| Formula | Symmetry | Theory | Result |
|---|---|---|---|
| ReSbO6 | P21/m | DFT-r2SCAN | nearest neighbours (Re–O) 1.84 Å; nearest neighbours (Sb–O) 1.92 Å |
| NpO2Cl | P21/m | r2SCAN+rVV10 | net moment 0.00 μB per atom |